{"compound": "AgCaF4", "space_group": "I4/mcm, No. 140", "method": "PET-MAD-S 1.6 (machine-learned potential)", "remark": "without LO-TO splitting", "highest Γ-point phonon frequency [cm⁻¹]": 444}
{"compound": "AlMgCaSiP", "space_group": "P3m1, No. 156", "method": "DD-RSH-CAM", "theoretical Eg^dir − Eg (DD-RSH-CAM) [eV]": 1.13}
{"compound": "(131)-oriented Pt2Pd3Mn surface", "space_group": "Cmmm, No. 65", "system": "terminated by Pt2Pd3Mn over Pt2Pd3Mn", "method": "r2SCAN", "surface energy γ [J/m2]": 1.6}
{"compound": "Ti3GeO8", "space_group": "P2", "method": "DD-RSH-CAM", "theoretical maximum gap around the Fermi energy [eV]": 4.688, "theoretical HOMO-LUMO energy gap ΔEHL [eV]": 4.688}
{"compound": "Ce2SiS5", "space_group": "P21/c, No. 14", "method": "r2SCAN", "theoretical dE_g^dir/d ln V [eV]": -0.97, "incompressibility K [GPa]": 60.6}
{"compound": "Fe3Pd3Pt2", "space_group": "Pmmm", "method": "r2SCAN", "bulk elastic modulus [GPa]": 200}
{"compound": "Pb3O6S", "space_group": "Cmcm, No. 63", "method": "r2SCAN+rVV10", "conduction-band effective mass [m0]": 0.84}
{"compound": "LiDyO2", "space_group": "P21/c", "method": "r2SCAN", "elastic stiffness constant C46 [GPa]": 0.0}
{"compound": "Y2Br5", "space_group": "P21/m, No. 11", "method": "r2SCAN+rVV10 shifted to the HSE06 gap", "theoretical E_onset − Eg [eV]": 0.14, "energy at which direct absorption first reaches 10 per micrometre [eV]": 1.92, "coefficient of direct absorption for 589 nm light [per μm]": 3.8, "photovoltaic efficiency limit of a 0.5 μm film from direct optical transitions [%]": 27.3}
{"compound": "ZnInBrCl2", "space_group": "P21/m", "method": "r2SCAN+rVV10", "E_above_hull [meV per atom]": 31, "cohesive energy per atom [eV/atom]": 2.81, "crystal density [g/cm^3]": 4.04}
{"compound": "CaP4O11", "space_group": "P21/c, No. 14", "method": "r2SCAN", "theoretical smallest valence-to-conduction band separation at the same k-point [eV]": 6.30}
{"compound": "PbGe3O8", "space_group": "P-3m1, No. 164", "method": "r2SCAN", "atomic volume [Å3/atom]": 11}